Ga8O5(BO4)(BO3)3 (Cm) | DFT-r2SCAN | b-axis hole effective mass: 13 m0